First-principles data

According to HSE, orthorhombic Co-Au compound CoAu<sub>5</sub> (Cmmm, #65) (remark: not the ground state) has an E<sub>f</sub> of -0.04 eV per atom.